DFT results

| Compound | Symmetry | Theory | Phonon free energy at 50 K [meV atom⁻¹] | Phonon free energy at 100 K [meV atom⁻¹] | Phonon free energy at 200 K [meV atom⁻¹] | Phonon free energy at 298 K [meV atom⁻¹] | Phonon free energy at 600 K [meV atom⁻¹] | Phonon free energy at 1000 K [meV atom⁻¹] |
|---|---|---|---|---|---|---|---|---|
| DyCsS2 | P6_3/mmc, hexagonal | r2SCAN+rVV10 | 28 | 22 | 0.0 | -33 | -179 | -432 |